| Crystal | Symmetry | Method | Result |
|---|---|---|---|
| SrPd2SiSb | I4mm | rev-vdW-DF2 | volume of the unit cell 213.7 Å³; number of atoms in the cell 10 |
| Ag3In2BiO6 | C2/m | revPBE+D3(BJ) | unit cell volume (24 atoms) 384.2 Å³; volume per atom 16.01 Å³ |